Within r²SCAN, the Sr5Si3/Si(110) metal-semiconductor junction, with segregated Se is found to have an interfacial energy per unit area (γ_int) of -0.39 J/m².
the ZrIr2/4H-SiC(0001) metal-semiconductor junction was studied in r²SCAN, where its interfacial energy per unit area (γ_int) equals 1.23 J/m².